{"formula": "monoclinic Mo2Si2O7", "sg": "C2/m", "xc": "r²SCAN+U, quasi-harmonic to first order, at constant pressure, with the electrons' part, if any", "C_p(300 K) from r2SCAN+U [J/(mol K)]": 184}
{"formula": "Li3N-type Na3N", "xc": "DFT-r2SCAN", "E_above_hull [meV/atom]": 262, "E_coh [eV atom⁻¹]": 1.80, "density of states at the Fermi level [per eV per atom]": 0.05, "bare Sommerfeld coefficient [mJ/(mol K²)]": 0.48, "mass density [g/cm³]": 1.73}
{"formula": "trigonal NiBiTe", "sg": "P3m1", "case": "(11-20) surface plane, t_film = 8.0 Å", "xc": "PBEsol+DMFT", "γ_el [mJ/(mol K²)]": 3.606}
{"formula": "BaLa2CoS5", "sg": "I4/mcm", "xc": "DFT-r2SCAN", "molar heat capacity at constant volume at 50 K [J/(mol K)]": 72.9, "molar heat capacity at constant volume at 100 K [J/(mol K)]": 144.0, "molar heat capacity at constant volume at 200 K [J/(mol K)]": 194.4, "molar heat capacity at constant volume at 298 K [J/(mol K)]": 209.7, "molar heat capacity at constant volume at 600 K [J/(mol K)]": 220.5, "molar heat capacity at constant volume at 1000 K [J/(mol K)]": 223.2}
{"formula": "monoclinic Y2Cr2C3", "sg": "C2/m", "case": "(010) surface plane, t_film = 8.4 Å", "xc": "PBEsol+DMFT", "γ_el [mJ/(mol K²)]": 14.609}
{"formula": "cubic Ba2TiMoO6", "sg": "Fm-3m", "xc": "PBEsol+DMFT", "γ_el [mJ/(mol K²)]": 31.02}
{"formula": "orthorhombic BaVS3", "xc": "PBEsol+DMFT", "γ_el [mJ/(mol K²)]": 26.865}
{"formula": "cubic FeV", "sg": "Pm-3m", "case": "-1% isotropic strain within the (001) plane", "xc": "PBEsol+DMFT", "γ_el [mJ/(mol K²)]": 29.60}
{"formula": "Ba2Au3GaSn4", "sg": "P-4m2", "xc": "DFT-r2SCAN", "E_above_hull [meV/atom]": 0.0, "E_coh [eV atom⁻¹]": 3.64, "density of states at the Fermi level [per eV per atom]": 0.40, "bare Sommerfeld coefficient [mJ/(mol K²)]": 9.3, "mass density [g/cm³]": 8.88, "E_form (SOC) [eV atom⁻¹]": -0.622}
{"formula": "monoclinic BaNi3Ga2", "sg": "C2/m", "xc": "DFT-r2SCAN", "E_above_hull [meV/atom]": 62, "E_coh [eV atom⁻¹]": 3.91, "density of states at the Fermi level [per eV per atom]": 0.54, "bare Sommerfeld coefficient [mJ/(mol K²)]": 7.68, "mass density [g/cm³]": 6.78}
{"formula": "hexagonal KAs4O6Cl", "sg": "P6/mmm", "xc": "r²SCAN+rVV10", "entropy of lattice vibrations at 50 K [J/(mol K)]": 44, "entropy of lattice vibrations at 100 K [J/(mol K)]": 118, "entropy of lattice vibrations at 200 K [J/(mol K)]": 234, "entropy of lattice vibrations at 298 K [J/(mol K)]": 322, "entropy of lattice vibrations at 600 K [J/(mol K)]": 503, "entropy of lattice vibrations at 1000 K [J/(mol K)]": 649}
{"formula": "orthorhombic SrNi2Ga2", "sg": "Fddd", "xc": "DFT-r2SCAN", "E_above_hull [meV/atom]": 30, "E_coh [eV atom⁻¹]": 3.77, "density of states at the Fermi level [per eV per atom]": 0.52, "bare Sommerfeld coefficient [mJ/(mol K²)]": 6.15, "mass density [g/cm³]": 6.13}
{"formula": "TiPt5Al", "sg": "P4/mmm", "xc": "DFT-r2SCAN", "E_above_hull [meV/atom]": 20, "E_coh [eV atom⁻¹]": 6.13, "density of states at the Fermi level [per eV per atom]": 0.33, "bare Sommerfeld coefficient [mJ/(mol K²)]": 5.46, "mass density [g/cm³]": 16.02, "E_form (SOC) [eV atom⁻¹]": -0.860}
{"formula": "La5RuAg", "sg": "C2/c", "xc": "DFT-r2SCAN", "E_above_hull [meV/atom]": 104, "E_coh [eV atom⁻¹]": 4.26, "density of states at the Fermi level [per eV per atom]": 0.91, "bare Sommerfeld coefficient [mJ/(mol K²)]": 15.05, "mass density [g/cm³]": 6.86}
{"formula": "cubic V6PS", "sg": "Pm-3", "case": "double counting: fixed, bands: pbesol, kelvin: 600", "xc": "PBEsol+DMFT at 600 K with a fixed double counting", "magnetic-ion character at the poorer band edge in DMFT, set to 0 if gapless or if a wide band determines the gap [%]": 0.00, "electronic heat capacity coefficient by DMFT [mJ/(mol K²)]": 11.2}
{"formula": "orthorhombic CuAgSn", "sg": "Immm", "xc": "DFT-r2SCAN", "E_above_hull [meV/atom]": 120, "E_coh [eV atom⁻¹]": 3.22, "density of states at the Fermi level [per eV per atom]": 0.36, "bare Sommerfeld coefficient [mJ/(mol K²)]": 2.52, "mass density [g/cm³]": 8.84, "E_form (SOC) [eV atom⁻¹]": 0.122}